Calculated properties

Q: What does r²SCAN give for Sr2ScO3H in I4mm (on the lattice of Sr2AlO3H)?
A: The lowest optical phonon at the zone centre (negative if imaginary) is 128.4 cm⁻¹, the mean electronic relative permittivity is 3.918, the long-wavelength refractive index (mean over directions) is 1.979 and the birefringence (extraordinary less ordinary index) is -0.032.

Q: What does HSE06 give for Fe3Ni2 in C2/m?
A: The lowest optical phonon at the zone centre (negative if imaginary) is 126.9 cm⁻¹.

Q: What does PBEsol+D3(BJ) give for As1 Li1 Sr1 in P6<sub>3</sub>/mmc, no. 194?
A: The lowest optical phonon at the zone centre (negative if imaginary) is 91.37 cm⁻¹.

Q: What does vdW-DF3-opt2 give for Ba1 Bi2 Ca1 Zn1 in Cmc2<sub>1</sub>, no. 36 ((001)-plane biaxial strain: +0.5%)?
A: The lowest optical phonon at the zone centre (negative if imaginary) is 38.76 cm⁻¹.

Task: estimate the PBEsol result for Hg2 Li1 O2 Se2 Tl1 in C2, no. 5.
Answer: lowest optical phonon at the zone centre (negative if imaginary) 35.35 cm⁻¹

Task: estimate the LDA result for Se6 Si1 Sn2 in R-3, no. 148.
Answer: lowest optical phonon at the zone centre (negative if imaginary) 59.21 cm⁻¹

Q: What does PBEsol give for Al1 In3 N1 Sb3 in P3m1, no. 156?
A: The lowest optical phonon at the zone centre (negative if imaginary) is 23.37 cm⁻¹.

Q: What does PET-MAD-S 1.6 (machine-learned potential) give for Cu1 In5 in P-3m1, no. 164?
A: The lowest optical phonon at the zone centre (negative if imaginary) is 15.09 cm⁻¹.

Task: estimate the PET-OMat-S (machine-learned potential) result for Al6 Hf1 Ru3 Ti2 in Imm2, no. 44.
Answer: lowest optical phonon at the zone centre (negative if imaginary) 67.14 cm⁻¹

Q: What does PBEsol give for ScGaN2 in P2/m (+2.4% biaxial strain in the (100) plane)?
A: The lowest optical phonon at the zone centre (negative if imaginary) is -73.42 cm⁻¹.

Q: What does HSE06 give for ordered LuIn<sub>1.5</sub>Ga<sub>1.5</sub>N<sub>4</sub> in P3m1, no. 156?
A: The lowest optical phonon at the zone centre (negative if imaginary) is 33.98 cm⁻¹.

Q: What does SevenNet-0 (machine-learned potential) give for ordered In<sub>0.8</sub>Al<sub>0.2</sub>P<sub>0.6</sub>Sb<sub>0.4</sub> in Imm2, no. 44 (under an applied pressure of 2 GPa)?
A: The lowest optical phonon at the zone centre (negative if imaginary) is 32.63 cm⁻¹.

Experimentally, unstrained HfO2 (phase not stated) has a thermal conductivity of 1.1 W/(m K) (298 K).
Task: estimate the r²SCAN result for HfO2 in Pca21 (-3% uniaxial strain along [001]).
Answer: lowest optical phonon at the zone centre (negative if imaginary) 130.4 cm⁻¹, mean lattice thermal conductivity at 300 K 13.13 W/(m K) and mean lattice thermal conductivity at 300 K with a single isotope of each element 13.18 W/(m K)

Task: estimate the HSE06+D3(BJ) result for V2CP2 in C2/m.
Answer: lowest optical phonon at the zone centre (negative if imaginary) 183.3 cm⁻¹

Task: estimate the PBEsol result for Ba2 Be1 N2 in I4/mmm, no. 139.
Answer: lowest optical phonon at the zone centre (negative if imaginary) 66.44 cm⁻¹

Task: estimate the r²SCAN result for Cu2 Hg1 S2 Se1 Si1 Te1 in Cm, no. 8 (uniaxial strain ε = -1% along [100]).
Answer: lowest optical phonon at the zone centre (negative if imaginary) 20.33 cm⁻¹

Q: What does r²SCAN give for Ir5 Ru1 in Cmmm, no. 65 ((001)-plane biaxial strain: +2%)?
A: The lowest optical phonon at the zone centre (negative if imaginary) is 103.6 cm⁻¹.

Task: estimate the HSE06 result for Co2 V1 Zn1 in P4/mmm, no. 123 (applied [110]–[001] shear of +1.5%).
Answer: lowest optical phonon at the zone centre (negative if imaginary) 172.9 cm⁻¹

Q: What does HSE06 give for hafnium monosilicide in Cmcm, no. 63?
A: The lowest optical phonon at the zone centre (negative if imaginary) is 117.3 cm⁻¹.

Task: estimate the r²SCAN result for Cs2SrMg2S4 in C2/m (-1.6% biaxial strain in the (001) plane).
Answer: lowest optical phonon at the zone centre (negative if imaginary) 40.67 cm⁻¹

Q: What does PBEsol give for Co2 Sn1 Y1 in I4/mmm, no. 139 (cell parameters taken from YRh<sub>2</sub>Sn)?
A: The lowest optical phonon at the zone centre (negative if imaginary) is 98.69 cm⁻¹.

Q: What does PET-OMAD-S (machine-learned potential) give for In1 Lu1 Se2 in Cm, no. 8?
A: The lowest optical phonon at the zone centre (negative if imaginary) is 48.91 cm⁻¹.

Task: estimate the r²SCAN result for ZnCdSe2 in P4/mmm.
Answer: lowest optical phonon at the zone centre (negative if imaginary) -72.53 cm⁻¹

Task: estimate the vdW-DF-cx result for Cs1 Na1 Se1 in P-6m2, no. 187.
Answer: lowest optical phonon at the zone centre (negative if imaginary) 56.26 cm⁻¹